[PET-OMAD-S (machine-learned potential)] LaRhGa₃ (I4mm): unit cell volume (Z = 2) = 191.9 Å³, volume per atom = 19.19 Å³